LiVO2(IO3)2 (space group P21/c)
functional: r²SCAN
elastic tensor component C44: 37.0 GPa
elastic tensor component C55: 38.9 GPa
elastic tensor component C66: 27.9 GPa
elastic tensor component C15: 15.0 GPa
elastic tensor component C25: 4.0 GPa
elastic tensor component C35: 9.9 GPa

Ba2MgGa2As4 (space group C2/m)
functional: r2SCAN+rVV10
elastic tensor component C44: 24.5 GPa
elastic tensor component C55: 28.3 GPa
elastic tensor component C66: 24.3 GPa
elastic tensor component C15: -2.2 GPa
elastic tensor component C25: 1.6 GPa
elastic tensor component C35: 3.8 GPa

Y4HfN5 (space group I4)
functional: r²SCAN
elastic tensor component C11: 380 GPa
elastic tensor component C12: 93.4 GPa
elastic tensor component C13: 87.5 GPa
elastic tensor component C33: 331 GPa
elastic tensor component C44: 137 GPa
elastic tensor component C66: 143 GPa

Ta2Ru3Sn2 (space group R3m)
functional: r²SCAN
elastic tensor component C11: 359 GPa
elastic tensor component C12: 153 GPa
elastic tensor component C13: 140 GPa
elastic tensor component C33: 349 GPa
elastic tensor component C44: 96.0 GPa
elastic tensor component C14: 1.4 GPa

Mg2Co2In (space group Immm)
functional: r²SCAN
elastic tensor component C44: 1.9 GPa
elastic tensor component C55: 24.0 GPa
elastic tensor component C66: 40.9 GPa

HfCoNiZn (space group F-43m)
functional: r²SCAN
elastic tensor component C11: 225 GPa
elastic tensor component C12: 129 GPa
elastic tensor component C44: 94.3 GPa

C5H4MnN2O5 (space group P21)
functional: r2SCAN+rVV10 and HSE06
elastic tensor component C11: 98.5 GPa
elastic tensor component C12: 19.8 GPa
elastic tensor component C13: 28.6 GPa
elastic tensor component C22: 27.0 GPa
elastic tensor component C23: 36.8 GPa
elastic tensor component C33: 56.8 GPa

TaNiIrAl (space group I-4m2)
functional: r²SCAN
elastic tensor component C11: 312 GPa
elastic tensor component C12: 176 GPa
elastic tensor component C13: 203 GPa
elastic tensor component C33: 326 GPa
elastic tensor component C44: 123 GPa
elastic tensor component C66: 87.8 GPa

Ba4PdI4 (space group C2/m)
functional: r2SCAN+rVV10
elastic tensor component C46: 0.5 GPa

sulvanite Cu3NbSe4 (space group P-43m)
functional: r²SCAN
elastic tensor component C11: 82.6 GPa
elastic tensor component C12: 16.2 GPa
elastic tensor component C44: 20.5 GPa

Pr5Ru3Al2 (space group I213)
functional: r²SCAN
elastic tensor component C11: 124 GPa
elastic tensor component C12: 53.7 GPa
elastic tensor component C44: 28.5 GPa

YAu2(SO4)4 (space group C2/m)
functional: r²SCAN
elastic tensor component C46: 5.9 GPa